First-principles data

We ran derived from the RPA on the volume (on r²SCAN's orbitals) on ordered Ga0.5Al1.5O3 [No. 2] and found that its theoretical density from the RPA equilibrium volume is 4.23 g cm⁻³.